Calculated properties

## Y2Zn2Te [P-6m2]
r²SCAN results
rigidity modulus: 37.2 GPa
Young's modulus E: 94.5 GPa
Poisson's coefficient ν: 0.27
density: 5.94 g/cm3
bulk modulus of elasticity: 67.8 GPa
AU: 0.33

## Sc6Sb5Se [C2/m]
r²SCAN results
rigidity modulus: 44.4 GPa
Young's modulus E: 111 GPa
Poisson's coefficient ν: 0.25
density: 5.39 g/cm3
bulk modulus of elasticity: 72.4 GPa
AU: 0.69

## La2Pd2Al [Immm]
r²SCAN results
rigidity modulus: 25.2 GPa
Young's modulus E: 68.6 GPa
Poisson's coefficient ν: 0.36
density: 7.39 g/cm3
bulk modulus of elasticity: 81.3 GPa
AU: 0.19

## Ru₂PrB₂ [Fddd]
r²SCAN results
rigidity modulus: 60.0 GPa
Young's modulus E: 162 GPa
Poisson's coefficient ν: 0.35
density: 8.11 g/cm3
bulk modulus of elasticity: 182 GPa
AU: 0.64

## Fe₃ZrGe₂ [Pmmn]
r²SCAN results
rigidity modulus: 49 GPa
Young's modulus E: 130 GPa

## Ta4NbW [P4/mmm]
r²SCAN results
rigidity modulus: 62.9 GPa
Young's modulus E: 172 GPa
Poisson's coefficient ν: 0.37
density: 15.7 g/cm3
bulk modulus of elasticity: 212 GPa
AU: 0.14

## Pb₃La₅ [P6₃/mcm]
r²SCAN+rVV10 results
rigidity modulus: 26 GPa
Young's modulus E: 66 GPa

## fluoro-tremolite Mg₅Ca₂Si₈O₂₂F₂
r²SCAN results
rigidity modulus: 60.4 GPa
Young's modulus E: 147 GPa
Poisson's coefficient ν: 0.22
density: 3.01 g/cm3
bulk modulus of elasticity: 82.7 GPa
AU: 0.60
expt.: density = 3.019 g/cm³ (fluor-tremolite, 293 K)

## Mn₁₂Ca₂P₇ [P-6]
r²SCAN results
rigidity modulus: 66.2 GPa
Young's modulus E: 157 GPa
Poisson's coefficient ν: 0.18
density: 5.23 g/cm3
bulk modulus of elasticity: 82.5 GPa
AU: 0.02

## Y2RuIrGa [Imm2]
r²SCAN results
rigidity modulus: 37.8 GPa
Young's modulus E: 103 GPa
Poisson's coefficient ν: 0.36
density: 8.98 g/cm3
bulk modulus of elasticity: 124 GPa
AU: 0.99

## Bi₅InCa₂ [I4/mmm]
r²SCAN+rVV10 results
rigidity modulus: 10.1 GPa
Young's modulus E: 28.3 GPa
Poisson's coefficient ν: 0.40
density: 8.71 g/cm3
bulk modulus of elasticity: 47.8 GPa
AU: 2.4

## CaY4Mg5 [P4/mmm]
r²SCAN results
rigidity modulus: 24.1 GPa
Young's modulus E: 60.2 GPa
Poisson's coefficient ν: 0.25
density: 3.02 g/cm3
bulk modulus of elasticity: 39.9 GPa
AU: 2.4

## NiTi₆P₂ [P-62m]
r²SCAN results
rigidity modulus: 92.5 GPa
Young's modulus E: 233 GPa
Poisson's coefficient ν: 0.26
density: 5.11 g/cm3
bulk modulus of elasticity: 159 GPa
AU: 0.18

## VMnNaO₄ [Pnma]
r²SCAN+U results
rigidity modulus: 36 GPa
Young's modulus E: 96 GPa

## cubic Laves phase Pt₂Ca
r²SCAN results
rigidity modulus: 65 GPa
Young's modulus E: 171 GPa

## Mn2CrSbO6 [P21/c]
r²SCAN+U results
rigidity modulus: 94.0 GPa
Young's modulus E: 243 GPa
Poisson's coefficient ν: 0.29
density: 5.92 g/cm3
bulk modulus of elasticity: 193 GPa
AU: 0.09

## Y₆As₂PS₃ [C2/m]
r²SCAN results
rigidity modulus: 59.9 GPa
Young's modulus E: 147 GPa
Poisson's coefficient ν: 0.23
density: 4.95 g/cm3
bulk modulus of elasticity: 89.2 GPa
AU: 0.64

## V₂GeC [R3m]
r²SCAN results
rigidity modulus: 111 GPa
Young's modulus E: 281 GPa
Poisson's coefficient ν: 0.27
density: 6.62 g/cm3
bulk modulus of elasticity: 201 GPa
AU: 0.41
expt.: V2GeC (MAX phase, P63/mmc): bulk modulus = 165 GPa; V2GeC (P63/mmc): density = 6.49 g/cm³ (theoretical density from lattice parameters)

## V₂ZrB₂ [I4/mmm]
r²SCAN results
rigidity modulus: 135 GPa
Young's modulus E: 336 GPa
Poisson's coefficient ν: 0.24
density: 6.13 g/cm3
bulk modulus of elasticity: 217 GPa
AU: 1.5

## Sc₆CP₂S₃ [C2/m]
r²SCAN results
rigidity modulus: 76.6 GPa
Young's modulus E: 185 GPa
Poisson's coefficient ν: 0.21
density: 3.51 g/cm3
bulk modulus of elasticity: 105 GPa
AU: 0.17

## magnesium tellurite molybdate [P2₁2₁2]
r²SCAN+rVV10 results
rigidity modulus: 37 GPa
Young's modulus E: 94 GPa

## ZnCaSrF₆ [P-31c]
r²SCAN results
rigidity modulus: 24.1 GPa
Young's modulus E: 64.4 GPa
Poisson's coefficient ν: 0.34
density: 3.66 g/cm3
bulk modulus of elasticity: 62.3 GPa
AU: 1.5

## ZnIrLa₂ [Amm2]
r²SCAN results
rigidity modulus: 10.2 GPa
Young's modulus E: 28.8 GPa
Poisson's coefficient ν: 0.41
density: 8.62 g/cm3
bulk modulus of elasticity: 51.1 GPa
AU: 5.2

## PdCo₉ [Amm2]
r²SCAN results
rigidity modulus: 58 GPa
Young's modulus E: 159 GPa

## Ba2CeCu2Te5 [C2/m]
r²SCAN+rVV10 results
rigidity modulus: 19.5 GPa
Young's modulus E: 50.2 GPa
Poisson's coefficient ν: 0.29
density: 6.26 g/cm3
bulk modulus of elasticity: 39.3 GPa
AU: 0.78

## Ga₃AgSr [I-4m2]
r²SCAN results
rigidity modulus: 34.0 GPa
Young's modulus E: 86.1 GPa
Poisson's coefficient ν: 0.27
density: 6.36 g/cm3
bulk modulus of elasticity: 60.8 GPa
AU: 0.15

## Ta₃In₂S₆ [R32]
r²SCAN+rVV10 results
rigidity modulus: 32 GPa
Young's modulus E: 75 GPa

## ThCe₂Ca₃N₆ [C2/m]
r²SCAN results
rigidity modulus: 73.5 GPa
Young's modulus E: 186 GPa
Poisson's coefficient ν: 0.26
density: 6.16 g/cm3
bulk modulus of elasticity: 129 GPa
AU: 0.31

## In₃W₂Sc₄C₃ [C2/c]
r²SCAN results
rigidity modulus: 82.8 GPa
Young's modulus E: 204 GPa
Poisson's coefficient ν: 0.23
density: 7.75 g/cm3
bulk modulus of elasticity: 126 GPa
AU: 0.04

## LaYRuCu [F-43m]
r²SCAN results
rigidity modulus: 24.9 GPa
Young's modulus E: 68.1 GPa
Poisson's coefficient ν: 0.37
density: 7.55 g/cm3
bulk modulus of elasticity: 85.6 GPa
AU: 0.18

## La3Sc2Se7 [C2/m]
r²SCAN+rVV10 results
rigidity modulus: 30.6 GPa
Young's modulus E: 79.6 GPa
Poisson's coefficient ν: 0.30
density: 5.59 g/cm3
bulk modulus of elasticity: 66.9 GPa
AU: 0.64

## Zr₄Sr₃N₇ [P2₁/m]
r²SCAN results
rigidity modulus: 114 GPa
Young's modulus E: 273 GPa